Compound & Space group & Method & Result \\
\hline
hexagonal ReB$_2$ & - & MACE-MPA-0 (machine-learned potential) & unit cell volume 55.55 Å³; number of atoms in the cell 6 \\
SnZnN$_2$ & Pca2$_1$, #29 & LDA & volume of the conventional unit cell 210.7 Å³; number of formula units Z 4; volume per atom 13.17 Å³ \\
TlSr2PoO6 & P-1 & r2SCAN & cell volume 304.0 Å³; number of atoms in the cell 20 \\
Ga$_3$Zn$_2$Ni$_7$ & Fmmm, #69 & r2SCAN & unit-cell volume 552.0 Å³; number of atoms in the cell 48; volume per atom 11.50 Å³ \\
ordered PtTeSe$_{0.5}$S$_{0.5}$ & Pm, #6 & PET-OMat-S (machine-learned potential) & volume of the unit cell 137.4 Å³; number of atoms in the cell 6 \\
ordered MgS$_{0.5}$Se$_{0.25}$Te$_{0.25}$ & P3m1, #156 & PBEsol & volume of the unit cell (8 atoms) 206.6 Å³ \\
Cu4Al & P213 & EAM (force field) & unit cell volume 253.6 Å³; number of atoms in the cell 20; volume per atom 12.68 Å³ \\
RhIr$_3$ & P6$_3$/mmc, #194 & r2SCAN & unit cell volume (Z = 4) 226.9 Å³ \\
Sn$_4$Cs$_3$Br$_{12}$ & Im$\bar{3}$m, #229 & r2SCAN+rVV10 & volume of the unit cell (Z = 2) 1472 Å³ \\
Ti$_2$PbBaO$_6$ & Pmm2, #25 & PBEsol & unit cell volume (Z = 1) 125.7 Å³ \\
Ti3Rh6SnGe2 & Immm & r2SCAN & volume of the unit cell (Z = 2) 349.4 Å³; volume per atom 14.56 Å³ \\
GaPd & Pm$\bar{3}$m, #221 & MS-PBEl & cell volume (Z = 1) 28.64 Å³ \\
RbAlHf2S5O & Amm2 & SevenNet-l3i5+D3(BJ) (machine-learned potential) & volume of the conventional unit cell 451.7 Å³; number of formula units Z 2 \\
PtVTe$_4$ & P2/m, #10 & rVV10 & conventional cell volume (Z = 1) 163.3 Å³; volume per atom 27.21 Å³ \\
MgHg3S2Te2 & R3m & optB88-vdW & unit cell volume (hexagonal axes) 743.6 Å³; number of atoms in the cell 24; volume per atom 30.98 Å³ \\
Ca$_2$SrN$_2$ & C2/m, #12 & r2SCAN & unit cell volume 564.3 Å³; number of atoms in the cell 30 \\
ilmenite-type SnZnO$_3$ & - & WC & unit-cell volume (hexagonal axes, Z = 6) 341.0 Å³ \\
NbSr$_2$NaS$_6$ & Fm$\bar{3}$m, #225 & PBEsol & volume of the unit cell (40 atoms) 936.8 Å³ \\
AuZnSr$_2$Ba$_2$ & P$\bar{4}$m2, #115 & r2SCAN & cell volume (6 atoms) 245.9 Å³ \\
Co2Pd & Immm & PET-OMat-S (machine-learned potential) & unit-cell volume (6 atoms) 75.16 Å³ \\
C15 Al$_2$Ca & Fd$\bar{3}$m, #227 & vdW-DF-C09 & unit cell volume (Z = 8) 503.3 Å³ \\
HfZrSi2O8 & I-4 & PBE & unit-cell volume (24 atoms) 240.3 Å³ \\
AgI & P63/mmc & r2SCAN & unit cell volume (Z = 2) 116.2 Å³; volume per atom 29.06 Å³ \\
ferroelectric KH$_2$PO$_4$ & - & r2SCAN+rVV10 & unit cell volume (64 atoms) 752.0 Å³ \\